{"formula": "Ga2AlN3", "sg": "Imm2", "xc": "perturbation theory (r2SCAN)", "optical dielectric constant (AMSET input)": 5.0}
{"formula": "C", "sg": "Fd-3m", "case": "Be on C's site next to interstitial C", "xc": "HSE06", "remark": "another spin is within 0.1 eV", "total magnetization for charge state q = -2 [Bohr magnetons]": 0}
{"formula": "Tl2MnBr2Cl2", "sg": "C2/m", "xc": "HSE06", "calculated band gap [eV]": 3.7}
{"formula": "MgFe2(PO4)2", "sg": "C2/c", "xc": "r2SCAN+U", "Bader partial charge averaged over Mg sites [e]": 1.79, "Bader partial charge averaged over Fe sites [e]": 1.51, "Bader partial charge averaged over P sites [e]": 3.88, "Bader partial charge averaged over O sites [e]": -1.57}
{"formula": "Ag3ClF4", "sg": "Cc", "xc": "r2SCAN", "net magnetization [μB per atom]": 0.0}
{"formula": "Y3Pt4Si4", "sg": "Immm", "xc": "r2SCAN", "atomic volume [Å^3/atom]": 18}
{"formula": "Ba2SnAsBi", "sg": "Cmc21", "xc": "r2SCAN", "atomic volume [Å^3/atom]": 38}
{"formula": "NaBa4Pu3O12", "sg": "C2/m", "xc": "r2SCAN+U", "energy separation between the spin-up and spin-down valence band maxima [eV]": 0.25, "opposite-spin conduction band edge above the CBM [eV]": 0.07}
{"formula": "Ba2LaZrO6", "sg": "C2/m", "case": "uniaxial [010] strain of -1.6%", "xc": "PBEsol", "min. optical phonon freq. at Γ (imag. as negative) [cm⁻¹]": 72.31}
{"formula": "SrNi2P2", "sg": "I4/mmm", "case": "(001) surface, ending in half a plane of Sr over P", "xc": "r2SCAN", "direction-averaged surface stress (tensile positive) [N/m]": 1.0}
{"formula": "FrPbSb", "sg": "C2/m", "xc": "r2SCAN+rVV10", "absolute value of the nuclear quadrupole coupling constant of antimony [MHz]": 188, "frequency of the uppermost Sb NQR line [MHz]": 56.3}
{"formula": "W2VSnSe8", "sg": "P3m1", "xc": "r2SCAN+rVV10", "enthalpy of formation [eV/atom]": -0.4}
{"formula": "Ba2AgZn6Al", "sg": "C2/m", "xc": "r2SCAN", "Drude plasma frequency [eV]": 3.15, "rms electron group velocity at EF [×10⁵ m/s]": 4.45, "ρ0 × λ [×10⁻¹⁶ Ω m²]": 23.8, "ωp,min [eV]": 2.40, "maximum Drude plasma frequency [eV]": 3.47, "ρλ product along the best axis [×10⁻¹⁶ Ω m²]": 19.9}
{"formula": "CdGe2ZnO4", "sg": "Cmmm", "xc": "PBEsol", "enthalpy of formation [eV/atom]": -0.9}
{"formula": "Sr2ScNbO6", "sg": "Fm-3m", "case": "using the Ba2ScNbO6 cell parameters", "xc": "r2SCAN", "min. optical phonon freq. at Γ (imag. as negative) [cm⁻¹]": -130.3}
{"formula": "C9H3Cl2NO2S", "sg": "C2/c", "xc": "HSE06+D3(BJ)", "enthalpy of formation [eV/atom]": -0.1}